Calculated properties

Compound  Functional  Remark  Result
α-Th(111) on top of rhombohedral Bi2Te2Se(0001)  r²SCAN+rVV10  this method failed a lab check: work of separation  interfacial work of separation 1.30 J/m²
orthorhombic YCuS2(001) on top of orthorhombic GeSe(100)  r²SCAN+rVV10  -  interfacial work of separation 0.40 J/m²; minimum interfacial distance 2.42 angstrom; interfacial dipole energy 0.22 eV
tetragonal BaSrTi2O6(100) [perovskite (110)] on top of cubic Li2S(110)  r²SCAN+rVV10  -  interfacial work of separation 1.21 J/m²; minimum interfacial distance 1.98 angstrom; interfacial dipole energy -1.25 eV
orthorhombic TlF(001) on top of orthorhombic OsP2(001)  r²SCAN+rVV10  -  interfacial work of separation 0.91 J/m²; minimum interfacial distance 2.12 angstrom; interfacial dipole energy -1.20 eV
R-3m CaGa2As2(11-20) on F-43m InP(110)  r²SCAN+rVV10  -  interfacial work of separation 0.975 J/m²; minimum interfacial distance 2.32 angstrom; interfacial dipole energy -0.737 eV
γ-Bi2MoO6(100) on top of cubic Si(100)  r²SCAN+rVV10  -  interfacial work of separation 2.23 J/m²; minimum interfacial distance 1.63 angstrom; interfacial dipole energy 0.76 eV
P-AuBr(001) on top of cubic Ge(100)  r²SCAN+rVV10  -  interfacial work of separation 0.31 J/m²; minimum interfacial distance 3.04 angstrom; interfacial dipole energy -0.45 eV
wurtzite-derived Mg2PN3(100) on top of TiO2(101) [P42/mnm], lattice match 2  r²SCAN+rVV10  -  interfacial work of separation 2.04 J/m²; minimum interfacial distance 1.94 angstrom; interfacial dipole energy -2.59 eV
α-Al(111) on top of bcc Cr(111), lattice match 4  r²SCAN+rVV10  -  interfacial work of separation 3.62 J/m²; minimum interfacial distance 2.50 angstrom; ΔΦ (film relative to the substrate) 0.312 eV
interface between Pt(111) and lithium niobate-structured LiTaO3(10−10)  r²SCAN+rVV10  this method failed a lab check: a work of adhesion's change between two substrates  interfacial work of separation 1.24 J/m²; Wad (capped at 2γ_metal) 1.24 J/m²; equilibrium contact angle 114 deg
cubic PrB6(111) on top of hexagonal Ti(0001)  r²SCAN+rVV10  -  interfacial work of separation 4.14 J/m²; minimum interfacial distance 2.39 angstrom; ΔΦ (film relative to the substrate) -0.630 eV
rutile IrO2(110) on top of tetragonal HgCdTe2(001) [zincblende (100)]  r²SCAN+rVV10  this method failed a lab check: work of separation  interfacial work of separation 1.27 J/m²